Calculated properties

Crystal & Symmetry & Method & Remark & Result \\
\hline
CaY2BeO5 & Pnma & r2SCAN meta-GGA & - & total magnetic moment 0.00 μB/formula unit \\
Cu3CaO4 & Pm-3n, cubic & r2SCAN meta-GGA & - & total magnetic moment 0.00 μB per formula unit \\
Ni2CoFe & P42/mmc, tetragonal & r2SCAN meta-GGA & - & total spin moment per formula unit 5.99 μB \\
Ni4Li3SbO8 & C2/m, monoclinic & r2SCAN+U & - & net magnetic moment 4.0 μB per formula unit \\
CePt2 & Fd-3m & GGA-PBEsol & - & net moment per formula unit 0.61 μB \\
Li2CuSb & F-43m & r2SCAN+rVV10 & - & net magnetic moment 0.00 μB per formula unit \\
Ni3Lu2B6 & Cmmm, orthorhombic & r2SCAN meta-GGA & - & total magnetic moment 0.4 μB/formula unit \\
ZnMg8N6 & P63/mcm, hexagonal & HSE06 hybrid DFT & - & magnetic moment 0.00 μB/formula unit \\
BiTi3 & Cmcm, orthorhombic & r2SCAN meta-GGA & - & net magnetic moment per formula unit 0.00 μB \\
Al4ZnTi2Mg & Pmmm, orthorhombic & r2SCAN meta-GGA & - & total magnetic moment per formula unit 0.00 μB \\
Cd2GeO4 & I-42d, tetragonal & r2SCAN meta-GGA & - & net moment 0.00 μB/formula unit \\
GaZn3Rb2P4 & C222, orthorhombic & r2SCAN meta-GGA & - & total spin moment 0.00 μB per formula unit \\
cristobalite-like BPO4 & - & r2SCAN meta-GGA & - & magnetic moment per formula unit 0.00 μB \\
Al3BC & P3m1, trigonal & r2SCAN meta-GGA & - & total spin moment 0.00 μB/formula unit \\
GdAlTi15Ge15O48 & R3 & r2SCAN+U+rVV10 & the magnetic order is undecided & magnetic moment 7.00 μB/formula unit \\
WCdSr2O6 & C2/m, monoclinic & r2SCAN meta-GGA & - & net moment 0.00 μB/formula unit \\
Cs2ZnOsC6N6 & Fm-3m, cubic & r2SCAN+rVV10 & - & net magnetic moment 0.00 μB per formula unit \\
AlZn2Cu6 & Cmmm, orthorhombic & r2SCAN meta-GGA & - & magnetic moment per formula unit 0.00 μB \\
AlFeSr2O6 & Fm-3m, cubic & r2SCAN meta-GGA & - & magnetic moment 0.00 μB per formula unit \\
Mg2Sc7 & P-31m, trigonal & r2SCAN meta-GGA & - & net moment 3.21 μB/formula unit \\
Nb2Te3 & C2/m, monoclinic & r2SCAN+rVV10 & - & magnetic moment per formula unit 0.00 μB \\
PuCs2I2Cl4 & C2/m, monoclinic & r2SCAN+rVV10 & - & total spin moment 0.00 μB/formula unit \\
Ni5Ba6O15 & R32, rhombohedral & BEEF-vdW & - & total spin moment 2.00 μB/formula unit \\
Ba5Nb2O9(O2) & C2/c & HSE06 hybrid DFT & - & total magnetic moment per formula unit 0.00 μB \\